Simulation summary

compound; symmetry; functional; result
Ca2Cu3Si; P63/mmc; r2SCAN meta-GGA; "3d orbital population per Cu atom (occupied states) 9.8; centre of gravity of the occupied Cu 3d states with respect to the Fermi energy -3.18 eV; 3p orbital population per Si atom (occupied states) 3.9; centre of gravity of the occupied Si 3p states with respect to the Fermi energy -2.86 eV"
RbInAl2I8; P-3; r²SCAN+rVV10; "5p orbital population per I atom (occupied states) 5.3; occupied I 5p band centre relative to the VBM -2.04 eV"
hexagonal N₂PSnTi₄; P6̄m2; r2SCAN meta-GGA; "3d orbital population per Ti atom (occupied states) 2.8; centre of gravity of the occupied Ti 3d states with respect to the Fermi energy -2.89 eV; 5s orbital population per Sn atom (occupied states) 1.4; centre of gravity of the occupied Sn 5s states with respect to the Fermi energy -8.08 eV; 5p orbital population per Sn atom (occupied states) 2.9; centre of gravity of the occupied Sn 5p states with respect to the Fermi energy -3.93 eV"
SrCoGa; P4/nmm; r²SCAN+rVV10; "3d orbital population per Co atom (occupied states) 7.8; centre of gravity of the occupied Co 3d states with respect to the Fermi energy -2.19 eV; 4s orbital population per Ga atom (occupied states) 1.5; centre of gravity of the occupied Ga 4s states with respect to the Fermi energy -6.50 eV; 4p orbital population per Ga atom (occupied states) 2.9; centre of gravity of the occupied Ga 4p states with respect to the Fermi energy -2.17 eV"
tetragonal YHfGe (yttrium hafnium germanide); I4/mmm; r2SCAN meta-GGA; "4d orbital population per Y atom (occupied states) 2.0; centre of gravity of the occupied Y 4d states with respect to the Fermi energy -1.84 eV; 5d orbital population per Hf atom (occupied states) 3.0; centre of gravity of the occupied Hf 5d states with respect to the Fermi energy -1.85 eV; 4s orbital population per Ge atom (occupied states) 1.3; centre of gravity of the occupied Ge 4s states with respect to the Fermi energy -8.72 eV"
cadmium metagermanate ilmenite; -; r2SCAN meta-GGA; "4d orbital population per Cd atom (occupied states) 9.9; occupied Cd 4d band centre relative to the VBM -6.13 eV; 4s orbital population per Ge atom (occupied states) 0.6; occupied Ge 4s band centre relative to the VBM -7.16 eV; 4p orbital population per Ge atom (occupied states) 0.9; occupied Ge 4p band centre relative to the VBM -4.02 eV"
cubic ScPdAg₂ intermetallic; F4̄3m; r2SCAN meta-GGA; "3d orbital population per Sc atom (occupied states) 1.7; centre of gravity of the occupied Sc 3d states with respect to the Fermi energy -2.40 eV; 4d orbital population per Pd atom (occupied states) 9.4; centre of gravity of the occupied Pd 4d states with respect to the Fermi energy -2.96 eV; 4d orbital population per Ag atom (occupied states) 9.8; centre of gravity of the occupied Ag 4d states with respect to the Fermi energy -5.14 eV"
orthorhombic Sm₃Os intermetallic; Pnma; r2SCAN meta-GGA; "5d orbital population per Sm atom (occupied states) 2.1; centre of gravity of the occupied Sm 5d states with respect to the Fermi energy -1.72 eV; 5d orbital population per Os atom (occupied states) 7.2; centre of gravity of the occupied Os 5d states with respect to the Fermi energy -2.08 eV"
triclinic C₂₄H₂₀I₈N₂; P1̄; r²SCAN+rVV10; "5p orbital population per I atom (occupied states) 5.1; occupied I 5p band centre relative to the VBM -1.40 eV"
monoclinic Ba₈Zn₂Ga intermetallic; C2/m; r2SCAN meta-GGA; "4p orbital population per Ga atom (occupied states) 3.4; centre of gravity of the occupied Ga 4p states with respect to the Fermi energy -0.85 eV"
monoclinic LiGd₂RuO₆ (lithium gadolinium ruthenium oxide); P2₁/c; r2SCAN meta-GGA; "5d orbital population per Gd atom (occupied states) 1.2; occupied Gd 5d band centre relative to the VBM -3.30 eV; 4f orbital population per Gd atom (occupied states) 7.1; occupied Gd 4f band centre relative to the VBM -2.93 eV; 4d orbital population per Ru atom (occupied states) 5.6; occupied Ru 4d band centre relative to the VBM -4.23 eV"
Eu3BiV4O16; C222; r2SCAN meta-GGA; "5d orbital population per Eu atom (occupied states) 1.1; occupied Eu 5d band centre relative to the VBM -2.85 eV; 4f orbital population per Eu atom (occupied states) 6.1; occupied Eu 4f band centre relative to the VBM -1.00 eV; 6s orbital population per Bi atom (occupied states) 1.8; occupied Bi 6s band centre relative to the VBM -7.34 eV"
trigonal BiRhS₂ (bismuth rhodium sulfide); P3m1; r²SCAN+rVV10; "3p orbital population per S atom (occupied states) 4.4; centre of gravity of the occupied S 3p states with respect to the Fermi energy -4.07 eV"
SnSbSe4; P2/m; r²SCAN+rVV10; "5s orbital population per Sn atom (occupied states) 1.3; centre of gravity of the occupied Sn 5s states with respect to the Fermi energy -8.16 eV; 5p orbital population per Sn atom (occupied states) 2.1; 5s orbital population per Sb atom (occupied states) 1.7; centre of gravity of the occupied Sb 5s states with respect to the Fermi energy -9.25 eV; 5p orbital population per Sb atom (occupied states) 2.5"
Zn2Mn(PO4)2; P-1; r²SCAN+U; "3d orbital population per Zn atom (occupied states) 10; occupied Zn 3d band centre relative to the VBM -5.06 eV; 3d orbital population per Mn atom (occupied states) 5.1; occupied Mn 3d band centre relative to the VBM -2.83 eV; 3p orbital population per P atom (occupied states) 1.0; occupied P 3p band centre relative to the VBM -6.38 eV"
trigonal BiCrO₈P₂; P3̄m1; r²SCAN+U; "6s orbital population per Bi atom (occupied states) 1.9; occupied Bi 6s band centre relative to the VBM -8.79 eV; 6p orbital population per Bi atom (occupied states) 1.1; occupied Bi 6p band centre relative to the VBM -4.20 eV; 3d orbital population per Cr atom (occupied states) 4.0; occupied Cr 3d band centre relative to the VBM -2.33 eV"
rhombohedral Cs₃Rb₂CuSb₂ (cesium rubidium copper antimonide); R3̄m; r²SCAN+rVV10; "5p orbital population per Cs atom (occupied states) 6.0; occupied Cs 5p band centre relative to the VBM -10.10 eV; 4p orbital population per Rb atom (occupied states) 6.0; occupied Rb 4p band centre relative to the VBM -12.72 eV; 3d orbital population per Cu atom (occupied states) 9.8; occupied Cu 3d band centre relative to the VBM -1.99 eV"
orthorhombic Sr₂Cr₂F₁₀·H₂O; Cmce; r²SCAN+U; "3d orbital population per Cr atom (occupied states) 3.9; occupied Cr 3d band centre relative to the VBM -1.99 eV; 2p orbital population per O atom (occupied states) 5.0; occupied O 2p band centre relative to the VBM -4.49 eV; 1s orbital population per H atom (occupied states) 0.3; occupied H 1s band centre relative to the VBM -7.44 eV"
Y3SI7; P3m1; r²SCAN+rVV10; "4d orbital population per Y atom (occupied states) 1.8; 3p orbital population per S atom (occupied states) 4.7; occupied S 3p band centre relative to the VBM -1.60 eV; 5p orbital population per I atom (occupied states) 5.3; occupied I 5p band centre relative to the VBM -1.44 eV"
monoclinic Sm₂MnTiO₆ (samarium manganese titanium oxide); P2₁/c; r²SCAN+U; "5d orbital population per Sm atom (occupied states) 1.2; occupied Sm 5d band centre relative to the VBM -4.23 eV; 3d orbital population per Mn atom (occupied states) 5.2; occupied Mn 3d band centre relative to the VBM -2.57 eV; 3d orbital population per Ti atom (occupied states) 1.9; occupied Ti 3d band centre relative to the VBM -4.55 eV"
V5Ge2B; I4/mcm; r2SCAN meta-GGA; "3d orbital population per V atom (occupied states) 4.0; centre of gravity of the occupied V 3d states with respect to the Fermi energy -1.99 eV; 4s orbital population per Ge atom (occupied states) 1.3; centre of gravity of the occupied Ge 4s states with respect to the Fermi energy -9.75 eV; 4p orbital population per Ge atom (occupied states) 3.1; centre of gravity of the occupied Ge 4p states with respect to the Fermi energy -3.79 eV"
tetragonal YAu₂ZnAl intermetallic; I4̄m2; r2SCAN meta-GGA; "4d orbital population per Y atom (occupied states) 2.1; centre of gravity of the occupied Y 4d states with respect to the Fermi energy -2.61 eV; 5d orbital population per Au atom (occupied states) 9.6; centre of gravity of the occupied Au 5d states with respect to the Fermi energy -5.37 eV; 3d orbital population per Zn atom (occupied states) 10; centre of gravity of the occupied Zn 3d states with respect to the Fermi energy -7.64 eV"
tetragonal LaMg₂Si₂ (lanthanum magnesium silicide); I4/mmm; r2SCAN meta-GGA; "5d orbital population per La atom (occupied states) 2.4; centre of gravity of the occupied La 5d states with respect to the Fermi energy -2.17 eV; 4f orbital population per La atom (occupied states) 0.2; centre of gravity of the occupied La 4f states with respect to the Fermi energy -1.48 eV; 3p orbital population per Si atom (occupied states) 3.5; centre of gravity of the occupied Si 3p states with respect to the Fermi energy -2.70 eV"
monoclinic ZrFe₃Zn₉ intermetallic; C2/m; r2SCAN meta-GGA; "4d orbital population per Zr atom (occupied states) 3.6; centre of gravity of the occupied Zr 4d states with respect to the Fermi energy -1.96 eV; 3d orbital population per Fe atom (occupied states) 6.9; centre of gravity of the occupied Fe 3d states with respect to the Fermi energy -2.61 eV; 3d orbital population per Zn atom (occupied states) 10; centre of gravity of the occupied Zn 3d states with respect to the Fermi energy -7.54 eV"
tetragonal Ca₂CuAu₄Ge₃ (calcium copper gold germanide); P4̄m2; r2SCAN meta-GGA; "3d orbital population per Cu atom (occupied states) 9.8; centre of gravity of the occupied Cu 3d states with respect to the Fermi energy -2.49 eV; 5d orbital population per Au atom (occupied states) 9.6; centre of gravity of the occupied Au 5d states with respect to the Fermi energy -5.26 eV; 4s orbital population per Ge atom (occupied states) 1.7; centre of gravity of the occupied Ge 4s states with respect to the Fermi energy -8.85 eV"
hexagonal ZrCo₂Ga₃ intermetallic; P6/mmm; r2SCAN meta-GGA; "4d orbital population per Zr atom (occupied states) 2.9; centre of gravity of the occupied Zr 4d states with respect to the Fermi energy -2.15 eV; 3d orbital population per Co atom (occupied states) 8.0; centre of gravity of the occupied Co 3d states with respect to the Fermi energy -1.75 eV; 4s orbital population per Ga atom (occupied states) 1.0; centre of gravity of the occupied Ga 4s states with respect to the Fermi energy -7.62 eV"
cubic Cs₂PuI₆ (cesium plutonium iodide); Fm3̄m; r²SCAN+U; "5p orbital population per Cs atom (occupied states) 6.0; occupied Cs 5p band centre relative to the VBM -7.53 eV; 6d orbital population per Pu atom (occupied states) 2.5; 5f orbital population per Pu atom (occupied states) 5.0; occupied Pu 5f band centre relative to the VBM -1.91 eV; 5p orbital population per I atom (occupied states) 5.3"
Ac5W2O12; P1; r²SCAN+U; "6d orbital population per Ac atom (occupied states) 1.0; occupied Ac 6d band centre relative to the VBM -3.83 eV; 5f orbital population per Ac atom (occupied states) 0.4; occupied Ac 5f band centre relative to the VBM -3.25 eV; 5d orbital population per W atom (occupied states) 3.4; occupied W 5d band centre relative to the VBM -4.54 eV"
monoclinic YSc₂Se₄ (yttrium scandium selenide); P2/m; r2SCAN meta-GGA; "4d orbital population per Y atom (occupied states) 2.0; 3d orbital population per Sc atom (occupied states) 1.7; 4p orbital population per Se atom (occupied states) 4.7; centre of gravity of the occupied Se 4p states with respect to the Fermi energy -4.11 eV"
orthorhombic La₃Rh₂Al₉ intermetallic; Immm; r2SCAN meta-GGA; "3p orbital population per Al atom (occupied states) 2.1; centre of gravity of the occupied Al 3p states with respect to the Fermi energy -2.90 eV"
Y2RuZn2; C2/m; r2SCAN meta-GGA; "4d orbital population per Y atom (occupied states) 2.2; centre of gravity of the occupied Y 4d states with respect to the Fermi energy -1.93 eV; 4d orbital population per Ru atom (occupied states) 7.8; centre of gravity of the occupied Ru 4d states with respect to the Fermi energy -1.87 eV; 3d orbital population per Zn atom (occupied states) 9.9; centre of gravity of the occupied Zn 3d states with respect to the Fermi energy -7.30 eV"
tetragonal O₅S₂Y₂Zr₂; I4/mmm; r2SCAN meta-GGA; "3p orbital population per S atom (occupied states) 4.8; occupied S 3p band centre relative to the VBM -1.63 eV"